| formula | symmetry | case | functional | work of adhesion on sapphire(0001) (r2SCAN) [J/m2] | r2SCAN ratio of work of adhesion on sapphire(0001) to work of cohesion |
|---|---|---|---|---|---|
| BeZr3Hf3Ge2 | P-62m, No. 189 | partner: sapphire(0001) | DFT (r2SCAN) | 1.73 | 0.43 |